Task: estimate the r2SCAN result for SrGa2B2O7 in No. 63.
Answer: conduction-band Fröhlich electron–phonon coupling constant 2.56, stabilisation energy of the electron polaron 137 meV, polaron-renormalized electron effective mass 0.73 m_e, hole–LO-phonon Fröhlich coupling α_h 7.90 and averaged LO-phonon energy E_LO 51 meV

Q: What does r2SCAN+rVV10 give for Ba4CeTh3As8 in No. 166?
A: The per-atom electron population of the occupied Ba(5p) states is 6.0, the centroid of the occupied Ba 5p PDOS (E_VBM = 0) is -12.75 eV, the per-atom electron population of the occupied Ce(5d) states is 2.2, the per-atom electron population of the occupied Ce(4f) states is 1.0, the centroid of the occupied Ce 4f PDOS (E_VBM = 0) is -0.52 eV and the per-atom electron population of the occupied Th(6d) states is 2.4.

Task: estimate the r2SCAN+rVV10 result for Sr3P in No. 166.
Answer: EFG V_zz (P) 2.37 ×10²¹ V/m² and asymmetry parameter η of the P EFG tensor 0.00

Task: estimate the r2SCAN+rVV10 result for rhombohedral B(11-20) on cubic ScF3(110).
Answer: work of separation per unit area 1.20 J/m^2, shortest distance across the interface 1.46 Å and dipole potential step across the interface -1.57 eV